{"compound": "orthorhombic ordered Hf1.5Zr0.5Co", "space_group": "Fmm2, orthorhombic", "method": "r2SCAN+SOC", "orbital magnetic moment of cobalt with spins along the a axis [μB]": 0.051}
{"compound": "perovskite potassium vanadium trifluoride", "space_group": "Pm-3m, cubic", "method": "r2SCAN+SOC", "orbital magnetic moment of vanadium with spins along the a axis [μB]": -0.025}
{"compound": "orthorhombic Fe6CoRh5", "space_group": "Immm, orthorhombic", "method": "r2SCAN+SOC", "orbital magnetic moment of cobalt with spins along the b axis [μB]": 0.058}
{"compound": "monoclinic InTiVF6", "space_group": "C2/c, monoclinic", "method": "r2SCAN+SOC", "m_orb(Ti) for M ∥ [−0.63 0 1] [μB]": -0.006, "m_orb(V) for M ∥ [−0.63 0 1] [μB]": -0.028, "m_orb(Ti) for M ∥ [1 0 0.14] [μB]": -0.020, "m_orb(V) for M ∥ [1 0 0.14] [μB]": -0.027}
{"compound": "tetragonal CrNi", "space_group": "P4/mmm, tetragonal", "method": "r2SCAN+SOC", "orbital magnetic moment of nickel with spins along the a axis [μB]": 0.010}
{"compound": "trigonal VNi2P2", "space_group": "P-3m1, trigonal", "method": "r2SCAN+SOC", "orbital magnetic moment of vanadium with spins along the a axis [μB]": -0.012, "orbital magnetic moment of nickel with spins along the a axis [μB]": -0.001}
{"compound": "trigonal InCrTe2", "space_group": "P-3m1, trigonal", "method": "r2SCAN+SOC", "orbital magnetic moment of tellurium with spins along c [μB]": 0.010}
{"compound": "LuMn2Ge2", "space_group": "I4/mmm", "method": "r2SCAN+SOC", "orbital magnetic moment of lutetium with spins along the a axis [μB]": 0.001}
{"compound": "orthorhombic FeNi", "space_group": "Pmma, orthorhombic", "method": "r2SCAN+SOC", "orbital magnetic moment of nickel with spins along c [μB]": 0.043, "orbital magnetic moment of nickel with spins along the a axis [μB]": 0.042}
{"compound": "tetragonal V2FeCoIr2Al2", "space_group": "P-4m2, tetragonal", "method": "r2SCAN+SOC", "orbital magnetic moment of vanadium with spins along the a axis [μB]": 0.003}
{"compound": "monoclinic Ni2Rh4Zn", "space_group": "C2/m, monoclinic", "method": "r2SCAN+SOC", "orbital magnetic moment of nickel with spins along the b axis [μB]": 0.055}
{"compound": "CoPt2Cu", "space_group": "Pmmm", "method": "r2SCAN+SOC", "orbital magnetic moment of platinum with spins along the a axis [μB]": 0.054}
{"compound": "hexagonal Nb2Fe3Rh", "space_group": "P6_3/mmc, hexagonal", "method": "r2SCAN+SOC", "orbital magnetic moment of niobium with spins along the a axis [μB]": -0.004, "orbital magnetic moment of iron with spins along the a axis [μB]": 0.054}
{"compound": "cubic CoRh2Zn", "space_group": "Fm-3m, cubic", "method": "r2SCAN+SOC", "orbital magnetic moment of cobalt with spins along the a axis [μB]": 0.063, "orbital magnetic moment of rhodium with spins along the a axis [μB]": 0.055}
{"compound": "cubic NiCo3Se4", "space_group": "P-43m, cubic", "method": "r2SCAN+SOC", "orbital magnetic moment of cobalt with spins along c [μB]": 0.090, "orbital magnetic moment of cobalt with spins along the a axis [μB]": 0.093}
{"compound": "tetragonal MnRh4ZnGa2", "space_group": "P4/mmm, tetragonal", "method": "r2SCAN+SOC", "orbital magnetic moment of rhodium with spins along the b axis [μB]": -0.007, "orbital magnetic moment of rhodium with spins along c [μB]": -0.004}
{"compound": "orthorhombic Pd4Au", "space_group": "Immm, orthorhombic", "method": "r2SCAN+SOC", "orbital magnetic moment of gold with spins along c [μB]": 0.019}
{"compound": "tetragonal V2FeCo", "space_group": "P4/mmm, tetragonal", "method": "r2SCAN+SOC", "orbital magnetic moment of vanadium with spins along c [μB]": -0.008, "orbital magnetic moment of cobalt with spins along c [μB]": 0.041, "orbital magnetic moment of vanadium with spins along the a axis [μB]": -0.008, "orbital magnetic moment of cobalt with spins along the a axis [μB]": 0.039}
{"compound": "Ti2MnPt3", "space_group": "P4/mmm", "method": "r2SCAN+SOC", "orbital magnetic moment of titanium with spins along c [μB]": 0.005, "orbital magnetic moment of titanium with spins along the a axis [μB]": 0.007}
{"compound": "orthorhombic Hf2Fe2In", "space_group": "Cmmm, orthorhombic", "method": "r2SCAN+SOC", "orbital magnetic moment of iron with spins along c [μB]": 0.052, "orbital magnetic moment of iron with spins along the a axis [μB]": 0.056}
{"compound": "monoclinic Li3MnPtO6", "space_group": "C2, monoclinic", "method": "r2SCAN+SOC", "m_orb(Mn) for M ∥ [−0.83 0 1] [μB]": -0.027, "m_orb(Pt) for M ∥ [−0.83 0 1] [μB]": 0.217, "m_orb(Mn) for M ∥ [1 0 0.89] [μB]": -0.024, "m_orb(Pt) for M ∥ [1 0 0.89] [μB]": 0.006}
{"compound": "rhombohedral lanthanum chromium oxide", "method": "r2SCAN+SOC", "orbital magnetic moment of chromium with spins along c [μB]": -0.024, "orbital magnetic moment of chromium with spins along the a axis [μB]": -0.022}
{"compound": "orthorhombic Fe3CoRh2", "space_group": "Cmmm, orthorhombic", "method": "r2SCAN+SOC", "orbital magnetic moment of cobalt with spins along c [μB]": 0.058, "orbital magnetic moment of cobalt with spins along the a axis [μB]": 0.058}
{"compound": "BaMnGa3", "space_group": "Pm-3m", "method": "r2SCAN+SOC", "orbital magnetic moment of manganese with spins along the a axis [μB]": 0.009}